Computed values

Crystal & Symmetry & Case & Functional & Result & experimental value \\
\hline
InSnAsSe & P3m1 & - & r2SCAN+rVV10 with independent particles and HSE06's gap & spread of the absorption onset energy E_onset between polarisations 0.74 eV; ε∞ (IPA) 12.55; theoretical maximum solar cell efficiency for a film 500 nm thick 11.7 %; abs. coeff. (589 nm) 27.41 per μm & - \\
CuV2O6 & P-1 & - & r2SCAN+U with independent particles and r2SCAN+U's gap & spread of the absorption onset energy E_onset between polarisations 0.13 eV; ε∞ (IPA) 5.70; abs. coeff. (589 nm) 0.00 per μm & - \\
Bi12RuO20 & R3 & gap: HSE06, wavelength: 589, thickness: 500 & r2SCAN with independent particles and HSE06's gap & spread of the absorption onset energy E_onset between polarisations 0.01 eV; abs. coeff. (589 nm) 0.00 per μm; theoretical maximum solar cell efficiency for a film 500 nm thick 14.7 %; ε∞ (IPA) 5.56 & - \\
chalcopyrite ZnGeP2 & I-42d & gap: own, wavelength: 589, thickness: 500 & r2SCAN with independent particles and r2SCANh's gap & spread of the absorption onset energy E_onset between polarisations 0.08 eV; abs. coeff. (589 nm) 0.00 per μm; theoretical maximum solar cell efficiency for a film 500 nm thick 10.0 %; ε∞ (IPA) 9.80 & electronic permittivity = 10.07 (chalcopyrite) \\